{"compound": "rhombohedral CuAu₄Ga₂", "space_group": "No. 166", "method": "r2SCAN meta-GGA", "density of states at the Fermi level with spin-orbit coupling [per eV per atom]": 0.31}
{"compound": "orthorhombic NbNiRuIr", "space_group": "No. 47", "method": "r2SCAN meta-GGA", "small-sphere absorption in water over the 400–700 nm range [μm²/μm³]": 6.7, "small-sphere absorption in water over the 700–1350 nm range [μm²/μm³]": 2.8}
{"compound": "monoclinic SrAuSbTe₃", "space_group": "No. 11", "method": "r2SCAN+rVV10", "E_hull [meV/atom]": 88, "energy of cohesion [eV per atom]": 3.34, "density [g/cm3]": 7.03, "formation energy with SOC [eV per atom]": -0.653}
{"compound": "trigonal MnTi₅S₁₀", "space_group": "No. 164", "method": "r2SCAN+rVV10", "DOS at the Fermi level [per eV per atom]": 0.22}
{"compound": "orthorhombic bromine monochloride", "space_group": "No. 63", "system": "holes", "method": "r2SCAN with spin–orbit coupling", "Seebeck coefficient S at T = 600 K and doping concentration 1e+18 cm⁻³ [μV/K]": 731, "Seebeck coefficient S at T = 600 K and doping concentration 1e+19 cm⁻³ [μV/K]": 533, "Seebeck coefficient S at T = 600 K and doping concentration 1e+20 cm⁻³ [μV/K]": 336, "Seebeck coefficient S at T = 600 K and doping concentration 1e+21 cm⁻³ [μV/K]": 158}
{"compound": "hexagonal BaZrAs₂", "space_group": "No. 194", "system": "+0.5% biaxial strain in the (10-10) plane", "method": "r2SCAN meta-GGA", "c lattice constant [Å]": 14.89, "density [g/cm3]": 5.826, "mean NN distance [Å]": 2.901, "distance from arsenic to the closest atom in its first coordination shell [Å]": 2.785, "longest As bond length in the first coordination shell [Å]": 2.793, "strain perpendicular to the (101̄0) plane [%]": -0.412}
{"compound": "trigonal BaIrV₂O₈", "space_group": "No. 147", "method": "r2SCAN meta-GGA", "remark": "has imaginary modes; may be too low, without LO-TO splitting", "high-frequency edge of the phonon DOS [1/cm]": 946}
{"compound": "Cs8As2Se", "space_group": "Immm", "method": "r2SCAN+rVV10", "Bader partial charge averaged over Cs sites [e]": 0.65, "Bader partial charge averaged over As sites [e]": -1.86, "Bader partial charge averaged over Se sites [e]": -1.48}
{"compound": "rhombohedral TiSnS₂", "space_group": "No. 166", "method": "r2SCAN meta-GGA", "magnetization M [μ_B/atom]": 0.00}
{"compound": "Na2ZnB6O11", "space_group": "C2/c", "method": "r2SCAN meta-GGA", "E_form [eV per atom]": -2.47}
{"compound": "orthorhombic La₃GaO₆", "space_group": "No. 36", "method": "HSE06 hybrid DFT", "computed band gap [eV]": 5.48}
{"compound": "tetragonal NbV₂Al₄", "space_group": "No. 139", "method": "r2SCAN meta-GGA", "DOS at the Fermi level [per eV per atom]": 0.53}
{"compound": "UPt3", "space_group": "P63/mmc", "method": "r2SCAN meta-GGA", "local magnetic moment on U [Bohr magnetons]": 1.74, "expt.": "ordered moment = 0.02 μB (MgCd3 type, for U, approximate value, neutron diffraction)"}
{"compound": "orthorhombic Y₃Sc₂Ag₃", "space_group": "No. 71", "method": "r2SCAN meta-GGA", "interband ε2 at 0.5 eV": 68, "interband ε2 at 0.75 eV": 52, "interband ε2 at 1 eV": 35, "interband ε2 at 1.25 eV": 21, "interband ε2 at 1.5 eV": 13, "interband ε2 at 2 eV": 11}
{"compound": "Sc3MgFe8", "space_group": "R3m", "method": "r2SCAN meta-GGA", "remark": "metallic, and in good metals electrons carry most of the heat", "Pugh ratio (K/G)": 1.81, "longitudinal speed of sound [km/s]": 5.87, "S-wave velocity VS [km/s]": 3.32, "mean sound speed [km/s]": 3.69, "Debye temperature [K]": 449, "minimum lattice thermal conductivity [W/m·K]": 1.2}
{"compound": "Ga2Te2Se", "space_group": "Imm2", "method": "r2SCAN+rVV10", "volume [Å^3/atom]": 29.3}
{"compound": "Cs2RhF5", "space_group": "P4/mmm", "method": "DFT (PBEsol)", "Hill-averaged shear modulus GH [GPa]": 13.12, "Young's modulus E in the Hill approximation [GPa]": 33.44, "elastic stiffness coefficient c11 [GPa]": 34.13, "elastic stiffness coefficient c12 [GPa]": 9.56, "elastic stiffness coefficient c13 [GPa]": 15.50, "elastic stiffness coefficient c33 [GPa]": 101.8}
{"compound": "orthorhombic V₅CdC₂", "space_group": "No. 71", "method": "DFT (PBEsol)", "bulk modulus B [GPa]": 214}
{"compound": "monoclinic Y₄CuTe₂Se", "space_group": "No. 10", "method": "r2SCAN+rVV10", "CIELAB lightness": 57, "CIELAB a*": 7, "CIELAB yellow-blue coordinate b*": -3, "C*ab": 7}
{"compound": "hexagonal Sc₂InN", "space_group": "No. 194", "method": "r2SCAN meta-GGA", "interband ε2 at 0.5 eV": 28, "interband ε2 at 0.75 eV": 26, "interband ε2 at 1 eV": 16, "interband ε2 at 1.25 eV": 10, "interband ε2 at 1.5 eV": 13, "interband ε2 at 2 eV": 13}
{"compound": "SmPtGa", "space_group": "Pnma", "method": "r2SCAN meta-GGA", "relative width of the superconducting gap distribution on the Fermi surface (r2SCAN functional) [%]": 21, "clean-limit coherence length (r2SCAN) [nm]": 295, "defect-free London length λL with the r2SCAN functional [nm]": 65, "r2SCAN product λ⟨ω²⟩ of EPC constant and mean square phonon frequency [meV²]": 79, "logarithmic average phonon frequency ω_log [meV]": 9.2}
{"compound": "cubic ordered Sr₀.₇₅Ca₀.₂₅O", "space_group": "No. 221", "system": "holes", "method": "HSE06 with spin–orbit coupling", "Seebeck coefficient S at T = 600 K and doping concentration 1e+18 cm⁻³ [μV/K]": 820, "Seebeck coefficient S at T = 600 K and doping concentration 1e+19 cm⁻³ [μV/K]": 622, "Seebeck coefficient S at T = 600 K and doping concentration 1e+20 cm⁻³ [μV/K]": 426, "Seebeck coefficient S at T = 600 K and doping concentration 1e+21 cm⁻³ [μV/K]": 245}
{"compound": "RbCu2VS4", "space_group": "Ama2", "method": "r2SCAN meta-GGA", "remark": "signs depend on the cell's orientation", "r33 (ionic) [pm/V]": 0.42, "r42 (ionic) [pm/V]": -0.03, "r23 (ionic) [pm/V]": -0.45, "r51 (ionic) [pm/V]": -0.18, "r13 (ionic) [pm/V]": 0.79}
{"compound": "In2Te", "space_group": "C2/m", "method": "r2SCAN meta-GGA", "mean density of states in a window of roughly ±0.2 eV centred on EF [states/eV per atom]": 0.208}